DFT results

| formula | symmetry | theory | magnetic moment [μB per formula unit] |
|---|---|---|---|
| AgMnBO3 | C2/c | DFT-r2SCAN | 0.00 |